Simulation summary

Sr2Cu3O5 (Immm), -0.75% biaxial strain in the (001) plane by DFT-PBEsol -> V/N 12 A^3/atom